formula & symmetry & system & method & result \\
\hline
DyRuB$_{2}$ & Pnma & (011) surface plane & r²SCAN & vacuum work function 2.43 eV \\
NiSbF & Pmn2$_{1}$ & - & r²SCAN & C$_{11}$ 91.6 GPa; C$_{12}$ 43.9 GPa; C$_{13}$ 45.4 GPa; C$_{22}$ 106 GPa; C$_{23}$ 42.8 GPa; C$_{33}$ 69.8 GPa \\
Cs$_{2}$NaVI$_{6}$ & P$\bar{3}$m1 & - & MN15-L & calculated E$_{gap}$ 0.00 eV \\
GdTi0.5Al0.5O3 & Pnma & random alloy & HSE06 & calculated E$_{gap}$ 2.25 eV \\